Compound  Symmetry  System  Functional  Remark  Result
tetragonal Y2Nb3Si4 (yttrium niobium silicide)  P41212  -  r²SCAN  -  plasma frequency 1.75 eV; rms Fermi velocity 2.44 ×10⁵ m/s; resistivity times mean free path 42.3 ×10⁻¹⁶ Ω m²; lowest plasma frequency 1.30 eV; highest plasma frequency 1.94 eV; resistivity times mean free path along best axis 36.5 ×10⁻¹⁶ Ω m²
orthorhombic In3Pd3Pt3Sc2Zr  Imm2  -  r²SCAN  -  lowest optical phonon at the zone centre (negative if imaginary) 24.61 cm⁻¹
Ba2LaAg  P4mm  -  r²SCAN  -  nearest neighbours (La–Ag) 3.25 Å; nearest neighbours (Ba–Ag) 3.60 Å; nearest neighbours (Ba–Ba) 4.06 Å
Ti2VAlC2  P63mc  -  PET-OMat-S (machine-learned potential)  -  volume 12.1 Å³ per atom
ScMgRhPd  F-43m  -  r²SCAN  metallic, and in good metals electrons carry most of the heat  bulk over shear modulus 4.62; longitudinal sound speed 4.77 km/s; transverse sound speed 1.95 km/s; mean sound speed 2.21 km/s; Debye temperature 261 K; minimum lattice thermal conductivity 0.76 W/(m K)
Cu2AlSe2S  Cc  at 300 K  r²SCAN  -  median free path (heat carriers) 200 nm; median speed (heat carriers) 2.4 km/s; median lifetime (heat carriers) 64 ps
monoclinic Sr2SnO4 (strontium tin oxide)  P21/c  -  r²SCAN  -  volume 16.5 Å³ per atom
monoclinic intermetallic SrLa2Rh2  C2/m  -  r²SCAN  -  unscreened plasma energy of free electrons 2.35 eV; least unscreened plasma energy over polarisations 1.83 eV; lowest plasmon 10.36 eV; sunlight absorbed by an opaque piece 50 %; daylight through a 10 nm film 31 %; width of hyperbolic range 0.00 eV
cubic K2InNpO6 (potassium indium neptunium oxide)  Fm-3m  -  r²SCAN  -  volume 14.5 Å³ per atom
cubic PrRh3C (praseodymium rhodium carbide)  Pm-3m  CB electrons  HSE  -  Seebeck coefficient at 600 K (doping 1e+18 per cm³) -8 μV/K; Seebeck coefficient at 600 K (doping 1e+19 per cm³) -8 μV/K; Seebeck coefficient at 600 K (doping 1e+20 per cm³) -8 μV/K; Seebeck coefficient at 600 K (doping 1e+21 per cm³) -10 μV/K
trigonal TiCaTeO6  P312  vacancy on the oxygen sublattice  r2SCAN with HSE06 band edges  further charges may be stable  emission width at 300 K (electron capture at charge +1) 0.70 eV
orthorhombic intermetallic TaWMo4  Cmmm  -  r²SCAN  -  states at Fermi level with spin-orbit coupling 0.43 per eV per atom